HSE run on Co3IrLa2 in R-3m, rhombohedral (remark: doubtful: the cells may be in different spin or electronic states, so their differences needn't come from the stated change) finished: ΔH_mix relative to LaIr2 (Fd-3m) and LaCo2 (Fd-3m) = 301.5 meV/atom